DFT results

Formula  Space group  Theory  Result
orthorhombic KAu3Sn3  Pmmn  r2SCAN  energy above the hull (EAH) 0.0 meV atom⁻¹; cohesive energy 3.26 eV atom⁻¹; density of states at the Fermi level 0.35 per eV per atom; Sommerfeld constant without mass enhancement 5.81 mJ/(mol K²); crystallographic density D_x 9.61 g cm⁻³; formation energy with SOC -0.271 eV atom⁻¹
tetragonal Ca4ZnIn3  P4/mmm  r2SCAN  energy above the hull (EAH) 21 meV atom⁻¹; cohesive energy 2.62 eV atom⁻¹; density of states at the Fermi level 0.42 per eV per atom; Sommerfeld constant without mass enhancement 7.92 mJ/(mol K²); crystallographic density D_x 4.33 g cm⁻³
YScRhIr  F-43m  r2SCAN  energy above the hull (EAH) 49 meV atom⁻¹; cohesive energy 6.13 eV atom⁻¹; density of states at the Fermi level 0.31 per eV per atom; Sommerfeld constant without mass enhancement 2.92 mJ/(mol K²); crystallographic density D_x 9.76 g cm⁻³; formation energy with SOC -0.940 eV atom⁻¹
Rh4BeSi2  P4/mmm  r2SCAN  energy above the hull (EAH) 0.0 meV atom⁻¹; cohesive energy 5.86 eV atom⁻¹; density of states at the Fermi level 0.28 per eV per atom; Sommerfeld constant without mass enhancement 4.69 mJ/(mol K²); crystallographic density D_x 8.88 g cm⁻³